DFT results

tetragonal Ir2 Sn1 Y1 (No. 139)
functional: DFT (r2SCAN)
cell volume (Z = 2): 145.3 Å³